{"compound": "HgPdS4V2", "space_group": "C2/m", "method": "GGA-PBEsol", "theoretical VBM–CBM gap [eV]": 0.00}